InBAs2 (space group P-4m2) by PET-OMAD-S (machine-learned potential) -> GH 36.50 GPa, E_VRH 94.53 GPa, elastic stiffness constant C11 114.4 GPa, elastic stiffness constant C12 38.41 GPa, elastic stiffness constant C13 64.78 GPa, elastic stiffness constant C33 144.4 GPa
tetragonal MnLiP (space group #131) by HSE06+D3 -> maximum atomic magnetic moment μ_max 4.14 μ_B, saturation magnetization 0.00 T
tetragonal CdBa2As2 (space group #115) by DFT (PBE) -> E_form -0.83 eV atom⁻¹
monoclinic Bi2O5Se (space group #8) by r²SCAN+rVV10 -> calculated band gap 2.55 eV
orthorhombic HgCuSeI (space group #33) by r²SCAN+rVV10 -> E_form -0.24 eV atom⁻¹
tetragonal Al4CuBaGe2 (space group #123) by r2SCAN meta-GGA -> density ρ 4.57 g/cm3, energy relative to the most stable decomposition products -1 meV atom⁻¹, crystal binding energy relative to isolated atoms 3.90 eV atom⁻¹, DOS at EF 0.20 per eV per atom
V2OsBe3 (space group P63/mmc) by r2SCAN meta-GGA -> density ρ 7.98 g/cm3, crystal binding energy relative to isolated atoms 5.04 eV atom⁻¹, DOS at EF 0.72 per eV per atom
cubic Ni4ScLa (space group #216) by r2SCAN meta-GGA -> density ρ 7.80 g/cm3, energy relative to the most stable decomposition products 62 meV atom⁻¹, crystal binding energy relative to isolated atoms 4.75 eV atom⁻¹, DOS at EF 0.38 per eV per atom
SrAg4Sb2 (space group R-3m) by DFT (PBE) -> density ρ 7.56 g/cm3, energy relative to the most stable decomposition products 12 meV atom⁻¹, crystal binding energy relative to isolated atoms 2.76 eV atom⁻¹, DOS at EF 0.14 per eV per atom
trigonal Cd7Pt3Li2 (space group #164) by r2SCAN meta-GGA -> flat-surface absorptance averaged over the solar spectrum 23 %, −ε′/ε″ (633 nm) 2.45, spectral reflectance at 633 nm 82 %, visible light transmittance of a film 10 nm thick 53 %, absolute reflectance anisotropy between polarizations at 633 nm 0 points, ωp,mid/ωp,max (principal values) 1
FeAsTe (space group P21/c) by r2SCAN meta-GGA -> density ρ 7.94 g/cm3, energy relative to the most stable decomposition products 112 meV atom⁻¹, crystal binding energy relative to isolated atoms 3.27 eV atom⁻¹; vs experiment: density = 7.98 g/cm³ (arsenopyrite type, 298 K, X-ray density)
triclinic Mo3Fe2NaO12 (space group #2) by r²SCAN+U -> maximum atomic magnetic moment μ_max 4.02 μ_B, saturation magnetization 0.00 T, E(lowest non-FM order) − E(FM) -2 meV per magnetic atom
orthorhombic HfCu2Cl4F2 (space group #69) by r²SCAN+rVV10 -> density ρ 3.92 g/cm3, energy relative to the most stable decomposition products 94 meV atom⁻¹, crystal binding energy relative to isolated atoms 4.38 eV atom⁻¹
LuHfO2N (space group P21/m) by HSE06 hybrid DFT -> magnetization M 0.00 μB per atom
RbPdF3 (space group Pm-3m) by r²SCAN linear response, mean field -> mean-field T_N from linear-response exchange constants 1065 K
tetragonal Pt3Tl2O4 (space group #139) by rev-vdW-DF2 -> E_form -0.20 eV atom⁻¹